CuAu-ordered CuInS₂ (P4̄m2, tetragonal), vanadium on the copper site / r2SCAN with HSE06 band edges (remark: further charges may be stable) / N_unpaired (q = +2): 2 / N_unpaired (q = +1): 3
Ag₂Ga₂SeS₃ (C2, monoclinic), gallium vacancy (V_Ga) / r2SCAN with HSE06 band edges / N_unpaired (q = +1): 0.00 / N_unpaired (q = 0): 1 / N_unpaired (q = -2): 1 / N_unpaired (q = -3): 0.00